{"compound": "La4CoAl", "space_group": "P21/m", "method": "r2SCAN", "volume of the unit cell (Z = 2) [Å³]": 346.0}
{"compound": "MgAu2SnSSe3", "space_group": "Cm", "method": "optB88-vdW", "unit cell volume [Å³]": 422.0, "number of formula units Z": 2}
{"compound": "KNaCdSnS4", "space_group": "#5", "method": "PBEsol", "remark": "doubtful: it relaxed to a cell whose proportions differ from the given one's by over 8%", "unit cell volume [Å³]": 419.7, "number of atoms in the cell": 16, "volume per atom [Å³]": 26.23}
{"compound": "L12 LaTl3", "space_group": "Pm-3m", "method": "r2SCAN", "unit cell volume (Z = 1) [Å³]": 115.0, "volume per atom [Å³]": 28.75}
{"compound": "Ba4SnBr10 (barium tin bromide)", "space_group": "#87", "method": "GAM", "volume of the unit cell [Å³]": 1180, "number of atoms in the cell": 30}
{"compound": "La-Sc-Mg compound LaSc2Mg3", "space_group": "#123", "method": "PBEsol", "volume of the unit cell (Z = 1) [Å³]": 149.2}
{"compound": "TiNb2N3 (titanium niobium nitride)", "space_group": "#139", "method": "rSCAN", "unit-cell volume [Å³]": 123.7, "number of formula units Z": 2}
{"compound": "Cu2SnS2Te", "space_group": "#44", "method": "MACE-MPA-0 (machine-learned potential)", "volume of the conventional unit cell [Å³]": 278.5, "number of formula units Z": 2}
{"compound": "Y2Fe2Al2C (yttrium iron aluminum carbide)", "space_group": "#12", "method": "r2SCAN", "unit-cell volume (14 atoms) [Å³]": 242.5}
{"compound": "AgScO2 (silver scandium oxide)", "space_group": "#12", "method": "PBEsol", "cell volume V [Å³]": 108.6, "number of formula units Z": 2, "volume per atom [Å³]": 13.57}
{"compound": "In6GaP4As3", "space_group": "#160", "method": "HSE06", "cell volume V (hexagonal axes) [Å³]": 1096, "number of formula units Z": 3}
{"compound": "Au-Sn-Bi compound Au6Sn3Bi", "space_group": "#36", "method": "PBEsol", "unit cell volume (40 atoms) [Å³]": 890.5}
{"compound": "NbRh5", "space_group": "Cmmm", "method": "r2SCAN", "unit cell volume (Z = 2) [Å³]": 171.1}
{"compound": "BaI2F", "space_group": "P4/nmm", "method": "rev-vdW-DF2", "conventional cell volume (Z = 2) [Å³]": 274.3}
{"compound": "Ba5SrGaBiO2", "space_group": "#25", "method": "r2SCAN+rVV10", "unit cell volume [Å³]": 309.0, "number of formula units Z": 1, "volume per atom [Å³]": 30.90}
{"compound": "Y2AsO2", "space_group": "#139", "method": "HSE12s", "unit cell volume [Å³]": 180.8, "number of formula units Z": 2, "volume per atom [Å³]": 18.08}
{"compound": "Ga3InO6", "space_group": "Cm", "method": "RPBE", "unit cell volume (20 atoms) [Å³]": 256.2}
{"compound": "Rb2NaIrCl6", "space_group": "Fm-3m", "method": "vdW-DF3-opt2", "cell volume (40 atoms) [Å³]": 1022}
{"compound": "germanium(II) selenide (GeSe)", "space_group": "#156", "method": "rev-vdW-DF2", "cell volume V (2 atoms) [Å³]": 51.95, "volume per atom [Å³]": 25.98}
{"compound": "CdZnSn2As4 (cadmium zinc tin arsenide)", "space_group": "#82", "method": "HSE06+D3", "unit cell volume (16 atoms) [Å³]": 411.8}
{"compound": "Ba2CeTiO6", "space_group": "P4/mmm", "method": "MACE-MPA-0 (machine-learned potential)", "conventional cell volume [Å³]": 153.5, "number of atoms in the cell": 10}
{"compound": "PbNb2O6", "space_group": "Pmma", "method": "PBEsol", "conventional cell volume [Å³]": 256.0, "number of formula units Z": 2}
{"compound": "GaIn3As3Sb", "space_group": "Pmm2", "method": "PBEsol", "unit cell volume [Å³]": 226.4, "number of formula units Z": 1, "volume per atom [Å³]": 28.30}
{"compound": "Ta-Nb compound TaNb", "space_group": "#25", "method": "PET-OMat-S (machine-learned potential)", "unit cell volume (8 atoms) [Å³]": 146.3}
{"compound": "Zr-Ti-Pb-Sn compound Zr2Ti2PbSn", "space_group": "#107", "method": "PBEsol", "conventional cell volume [Å³]": 248.0, "number of formula units Z": 2}
{"compound": "barylite-1O (BaBe2Si2O7)", "method": "r2SCAN", "volume of the conventional unit cell (24 atoms) [Å³]": 267.8}
{"compound": "Sc3AgAl3Ge2", "space_group": "P-62m", "method": "PET-OMat-S (machine-learned potential)", "cell volume [Å³]": 164.4, "number of atoms in the cell": 9, "volume per atom [Å³]": 18.27}
{"compound": "Ta2TiC3", "space_group": "P-3m1", "method": "PET-MAD-S 1.6 (machine-learned potential)", "volume of the conventional unit cell (Z = 1) [Å³]": 64.80, "volume per atom [Å³]": 10.80}
{"compound": "hcp elemental tantalum", "method": "LDA", "unit cell volume [Å³]": 35.27, "number of atoms in the cell": 2, "volume per atom [Å³]": 17.64}
{"compound": "Rb3CaV2F9", "space_group": "P-3m1", "method": "r2SCAN+U", "cell volume V [Å³]": 233.4, "number of atoms in the cell": 15}
{"compound": "Ca12Gd5AlTa6O36", "space_group": "P-1", "method": "r2SCAN", "unit-cell volume [Å³]": 777.0, "number of atoms in the cell": 60}
{"compound": "MgCd2ZnO4 (magnesium cadmium zinc oxide)", "space_group": "#160", "method": "PBEsol", "cell volume (hexagonal axes) [Å³]": 334.8, "number of formula units Z": 3}